Calculated properties

## CaFe2PbO6 (P4/mmm)
PBE results
volume of the unit cell: 113.0 Å³
number of formula units Z: 1

## NbCo2Cu (P4/mmm)
HSE06 results
remark: doubtful: a missing or small moment may come from starting with too little spin, or none
volume of the unit cell: 47.92 Å³
number of atoms in the cell: 4
volume per atom: 11.98 Å³